Calculated properties

Zr2N in Fd-3m was studied in r²SCAN, where its unit cell volume (Z = 16) equals 780.5 Å³ and its volume per atom equals 16.26 Å³.
K2NiF4-type Ba2ZrO4 was studied in LDA, where its unit cell volume (Z = 2) equals 226.3 Å³ and its volume per atom equals 16.17 Å³.
Within r²SCAN, Si6B15N14 in P-3 is found to have a unit cell volume (70 atoms) of 865.2 Å³.
BaCdMgTe3 in Cmcm was studied in r²SCAN, where its unit cell volume equals 792.6 Å³ and its number of atoms in the cell equals 24.
Within PBE, CoNiSi in Pmn21 is found to have a unit cell volume (12 atoms) of 129.7 Å³.
Within LDA, L12 Ni3Sn in Pm-3m is found to have a unit cell volume (4 atoms) of 48.17 Å³.
InAl3Sb4 in Pmm2 was studied in r²SCAN, where its unit cell volume equals 246.1 Å³ and its number of atoms in the cell equals 8.
Ca2NdBiO6 in R3 was studied in r²SCAN, where its unit cell volume (hexagonal axes) equals 448.5 Å³ and its number of atoms in the cell equals 30.
Sn4GeSe5 in I4 was studied in r²SCAN, where its unit cell volume equals 535.4 Å³, its number of atoms in the cell equals 20 and its volume per atom equals 26.77 Å³.
Cs2TlCl5 in I4mm was studied in LDA, where its unit cell volume equals 512.5 Å³ and its number of formula units Z equals 2.
Within r2SCANh, Ga4SiO8 in C2/m is found to have a unit cell volume of 269.4 Å³ and a number of formula units Z of 2.
AlInW2O8 in P-3m1 was studied in HSE06, where its unit cell volume equals 204.3 Å³, its number of formula units Z equals 1 and its volume per atom equals 17.03 Å³.
Cu3HfSe4 in P-43m was studied in r²SCAN, where its unit cell volume (Z = 1) equals 184.2 Å³.
Within r²SCAN, Tl5PbSi3 in R3m is found to have a unit cell volume (hexagonal axes, Z = 3) of 796.5 Å³.
Sb4GaN4As in I-4m2 was studied in PET-MAD-S 1.6 (machine-learned potential), where its unit cell volume equals 369.0 Å³ and its number of atoms in the cell equals 20.
Within r²SCAN, B4BiAsSb2 in Amm2 is found to have a unit cell volume of 282.0 Å³ and a number of formula units Z of 2.
Ta4NbIr5 in P4/mmm was studied in PBEsol, where its unit cell volume equals 156.0 Å³ and its number of formula units Z equals 1.
Rb3AuPb4 in Pmmn was studied in r²SCAN, where its unit cell volume equals 664.2 Å³ and its number of formula units Z equals 2.
Within r²SCAN, NaAlGe2O6 in C2/c is found to have a unit cell volume of 519.2 Å³ and a number of atoms in the cell of 40.
Within r2SCAN+U, CdMn2UO6 in P-1 is found to have a unit cell volume of 274.0 Å³ and a number of atoms in the cell of 20.
Within LDA, Zr6Ge2Al in P-62m is found to have a unit cell volume (Z = 1) of 175.3 Å³.
Bi2Fe4O9 in Pbam was studied in r²SCAN, where its unit cell volume equals 406.8 Å³ and its number of atoms in the cell equals 30.
YCuSb2 in P4/nmm was studied in PBEsol, where its unit cell volume equals 174.8 Å³, its number of atoms in the cell equals 8 and its volume per atom equals 21.85 Å³.
Within r2SCAN+U, BaVOF4 in Fdd2 is found to have a unit cell volume (112 atoms) of 1602 Å³ and a volume per atom of 14.30 Å³.
Within PBEsol, Ag9Au in P4/m is found to have a unit cell volume of 166.4 Å³ and a number of atoms in the cell of 10.
ordered BaGe1.5Sn0.5 in Pmm2 was studied in PBEsol+D3(BJ), where its unit cell volume (6 atoms) equals 167.0 Å³ and its volume per atom equals 27.84 Å³.
Ag was studied in optB86b-vdW, where its unit cell volume equals 68.37 Å³ and its number of atoms in the cell equals 4.
Ge3SiC4 in P-6m2 was studied in GFN1-xTB (tight binding) (remark: doubtful: it relaxed to a cell whose proportions differ from the given one's by over 8%), where its unit cell volume equals 147.5 Å³ and its number of formula units Z equals 1.
Within PBEsol, AcBr3 in P63/m is found to have a unit cell volume (8 atoms) of 260.9 Å³ and a volume per atom of 32.61 Å³.
Within HSE06, Ba5Cr5O14 in P-3m1 is found to have a unit cell volume of 338.6 Å³ and a number of atoms in the cell of 24.
Ga3Sn(BO3)4 in R32 was studied in r²SCAN, where its unit cell volume (hexagonal axes, Z = 3) equals 574.2 Å³.
Within HSE06, Sn2GeSe3 in P3m1 is found to have a unit cell volume (Z = 1) of 157.4 Å³.